Computed values

## YMnSn2 [Pbam]
r²SCAN results
n(Y 4d) per atom summed over filled states: 2.2
normalized first moment of the occupied Y 4d projected density of states about EF: -2.22 eV
n(Mn 3d) per atom summed over filled states: 5.5
normalized first moment of the occupied Mn 3d projected density of states about EF: -3.27 eV
n(Sn 5s) per atom summed over filled states: 1.4
normalized first moment of the occupied Sn 5s projected density of states about EF: -7.55 eV

## NpV2PoO8 [Cm]
r²SCAN+U results
n(Np 6d) per atom summed over filled states: 1.2
Np 6d-band center vs. VBM (occupied states): -5.39 eV
n(Np 5f) per atom summed over filled states: 4.0
Np 5f-band center vs. VBM (occupied states): -0.51 eV
n(V 3d) per atom summed over filled states: 3.0
V 3d-band center vs. VBM (occupied states): -5.07 eV

## Ca2CrO4 [Pna21]
r²SCAN+U results
n(Cr 3d) per atom summed over filled states: 4.0
Cr 3d-band center vs. VBM (occupied states): -3.68 eV
n(O 2p) per atom summed over filled states: 5.1
O 2p-band center vs. VBM (occupied states): -3.52 eV

## C8H16CuF6N4O4V [P2/c]
r²SCAN+rVV10 results
n(F 2p) per atom summed over filled states: 5.6
F 2p-band center vs. VBM (occupied states): -4.63 eV

## Sc3As2Te [I4/mmm]
r²SCAN results
n(Sc 3d) per atom summed over filled states: 1.8
normalized first moment of the occupied Sc 3d projected density of states about EF: -3.04 eV
n(As 4s) per atom summed over filled states: 1.6
normalized first moment of the occupied As 4s projected density of states about EF: -11.22 eV
n(As 4p) per atom summed over filled states: 4.1
normalized first moment of the occupied As 4p projected density of states about EF: -3.11 eV

## Cs3Cr2O8H [C2/m]
r²SCAN results
n(Cs 5p) per atom summed over filled states: 5.9
Cs 5p-band center vs. VBM (occupied states): -5.69 eV
n(Cr 3d) per atom summed over filled states: 3.9
Cr 3d-band center vs. VBM (occupied states): -3.09 eV
n(O 2p) per atom summed over filled states: 4.8
O 2p-band center vs. VBM (occupied states): -1.64 eV

## C15H18N2O4S [P-1]
r²SCAN+rVV10 results
n(N 2p) per atom summed over filled states: 3.5
N 2p-band center vs. VBM (occupied states): -4.94 eV
n(S 3p) per atom summed over filled states: 3.8
S 3p-band center vs. VBM (occupied states): -3.49 eV

## La2Ir2CuSi3 [Amm2]
r²SCAN results
n(Cu 3d) per atom summed over filled states: 9.7
normalized first moment of the occupied Cu 3d projected density of states about EF: -3.56 eV
n(Si 3p) per atom summed over filled states: 2.9
normalized first moment of the occupied Si 3p projected density of states about EF: -3.52 eV

## Sr2Cu4AlGe3 [P-4m2]
r²SCAN results
n(Ge 4p) per atom summed over filled states: 3.5
normalized first moment of the occupied Ge 4p projected density of states about EF: -2.70 eV

## Ac3FeO6 [Cmc21]
r²SCAN+U results
n(O 2p) per atom summed over filled states: 4.8
O 2p-band center vs. VBM (occupied states): -1.66 eV

## Ca2Ni16In [R3m]
r²SCAN results
n(Ni 3d) per atom summed over filled states: 8.9
normalized first moment of the occupied Ni 3d projected density of states about EF: -2.03 eV
n(In 5s) per atom summed over filled states: 1.3
normalized first moment of the occupied In 5s projected density of states about EF: -7.19 eV
n(In 5p) per atom summed over filled states: 2.6
normalized first moment of the occupied In 5p projected density of states about EF: -4.39 eV

## TlFe2Cl6 [C2]
r²SCAN+U+rVV10 results
n(Tl 6s) per atom summed over filled states: 2.0
Tl 6s-band center vs. VBM (occupied states): -3.36 eV
n(Tl 6p) per atom summed over filled states: 0.7
n(Fe 3d) per atom summed over filled states: 6.0
Fe 3d-band center vs. VBM (occupied states): -4.84 eV
n(Cl 3p) per atom summed over filled states: 5.5